Computed values

Compound	Symmetry	Theory	Result
SrAg₉Al₂	I4₁/amd, tetragonal	r2SCAN	imaginary part of the interband dielectric function at 0.5 eV 188; imaginary part of the interband dielectric function at 0.75 eV 87; imaginary part of the interband dielectric function at 1 eV 44; imaginary part of the interband dielectric function at 1.25 eV 22; imaginary part of the interband dielectric function at 1.5 eV 12; imaginary part of the interband dielectric function at 2 eV 5.8
Ge11C	C2	PBEsol	V/N 19 Å³/atom
NaBiGe₂Cl₈	P1̄, triclinic	r2SCAN+rVV10	hole mass mh at 23 degrees from [111̄] 0.88 mₑ; hole mass mh at 16 degrees from [011] 1.0 mₑ; hole mass mh at 19 degrees from [11̄0] 3.0 mₑ
ZnNiRhO4	Imma	r2SCAN+U	zinc electric field gradient (Vzz) 0.40 ×10²¹ V/m²; asymmetry parameter of the electric field gradient at Zn 0.49; absolute value of eQV_zz/h at the zinc nucleus 1.18 MHz; highest NQR transition frequency for Zn 0.339 MHz; nickel electric field gradient (Vzz) 1.49 ×10²¹ V/m²; asymmetry parameter of the electric field gradient at Ni 0.46